Within r2SCAN meta-GGA, Cu2HgSiS4 (No. 121) is found to have an elastic constant C33 of 101.7 GPa, an elastic constant C44 of 39.67 GPa, a Poisson's ratio (Hill average) of 0.332, a longitudinal speed of sound in a polycrystal of 4.829 km/s, a transverse speed of sound in a polycrystal of 2.425 km/s and an elastic Debye temperature of 302.3 K.
Ti2CoPd2Si4 (No. 164) was studied in r2SCAN meta-GGA, where its elastic constant C33 equals 229.0 GPa and its Poisson's ratio (Hill average) equals 0.427.